Compound; Space group; Method; Result
Fe₄Pt₃Ni; Pmmm; SCAN; "conventional cell volume 103.1 Å³; number of formula units Z 1"
AcRhSb; Pnma; r²SCAN; "unit cell volume (Z = 4) 302.9 Å³; volume per atom 25.24 Å³"
Cu2Al; C2/c; GGA-PBEsol; "unit-cell volume (12 atoms) 148.7 Å³; volume per atom 12.39 Å³"
NiMnV₂O₆; P1; r2SCAN+U; "unit cell volume (Z = 1) 102.0 Å³; volume per atom 10.20 Å³"
Ba₄Sr₂C₉; C2/m; r2SCAN+rVV10; "unit-cell volume 576.0 Å³; number of atoms in the cell 30"
Li₂BaGeO₄; I-42m; SevenNet-0 (machine-learned potential); volume of the unit cell (Z = 2) 217.0 Å³
InAlO₃; Pnma; r²SCAN; "volume of the unit cell (20 atoms) 195.8 Å³; volume per atom 9.790 Å³"
La₆Cu₇GaO₁₄; R-3; GGA-PBEsol; "unit cell volume (hexagonal axes) 1394 Å³; number of formula units Z 3; volume per atom 16.59 Å³"
WNi₄; I4/m; r2SCAN+rVV10; "conventional cell volume 112.5 Å³; number of atoms in the cell 10"
Ba3SiO; Imma; DFT-LDA; "conventional cell volume (20 atoms) 580.7 Å³; volume per atom 29.04 Å³"
CaLaN; F-43m; r2SCAN+rVV10; "volume of the unit cell (Z = 16) 1155 Å³; volume per atom 24.06 Å³"
VNbMo₂; P2/m; revPBE; unit cell volume (4 atoms) 63.95 Å³
KScZr₂O₆; Amm2; r²SCAN; volume of the unit cell (20 atoms) 282.5 Å³
Pb₄HgS₂Se₃; R3m; PET-OMAD-S (machine-learned potential); "cell volume V (hexagonal axes) 1024 Å³; number of formula units Z 3; volume per atom 34.14 Å³"
Ag2CdGeS4; Pna21; HSE; "unit-cell volume 746.9 Å³; number of atoms in the cell 32"
CoAgNi₄Al₈; P2/m; GGA-PBEsol; unit cell volume (Z = 1) 188.2 Å³
CdSnBr₆; R3; PBE+D3(BJ); "unit cell volume (hexagonal axes) 750.9 Å³; number of formula units Z 3"
Zr₂CdC; P6₃/mmc; PET-OMat-S (machine-learned potential); "unit cell volume 148.2 Å³; number of atoms in the cell 8; volume per atom 18.52 Å³"
Cu2InAlO4; R-3m; GGA-PBEsol; "volume of the unit cell (hexagonal axes) 280.5 Å³; number of formula units Z 3"
BaSr₂O₃; Immm; MACE-MPA-0 (machine-learned potential); "cell volume 227.6 Å³; number of formula units Z 2"
Pb₂ZrSnO₆; R3; BEEF-vdW; unit-cell volume (hexagonal axes, 30 atoms) 435.9 Å³
Ca₃Be₄Zn₂As₆; C2/m; r2SCAN+rVV10; "unit-cell volume 555.6 Å³; number of formula units Z 2"
Ba₂Mn₂PdSb₄; P4mm; r²SCAN; "unit-cell volume 253.4 Å³; number of atoms in the cell 9; volume per atom 28.16 Å³"
RhGaS; Pmn2₁; rVV10; "cell volume 102.8 Å³; number of formula units Z 2; volume per atom 17.13 Å³"
BaSc2S3; P-3m1; optB88-vdW; unit-cell volume (6 atoms) 130.2 Å³
La6AsS5; C2/m; r²SCAN; unit-cell volume (Z = 2) 628.1 Å³
FeGa₂Se₄; P-42m; r²SCAN; unit cell volume (7 atoms) 169.7 Å³
YVN₂; R-3m; r2SCAN+SOC; "cell volume (hexagonal axes, Z = 3) 133.7 Å³; volume per atom 11.14 Å³"
NaCa₄Ta₃S₁₂; P2₁/c; r²SCAN; conventional cell volume (Z = 4) 2204 Å³
face-centered cubic platinum; -; GFN1-xTB (tight binding); "cell volume 69.11 Å³; number of atoms in the cell 4"
rhombohedral germanium(II) telluride; -; GGA-PBEsol; "cell volume V (hexagonal axes) 157.1 Å³; number of formula units Z 3"
Pd₃Sn; Fm-3m; PET-MAD-S 1.6 (machine-learned potential); "conventional cell volume 257.9 Å³; number of formula units Z 4"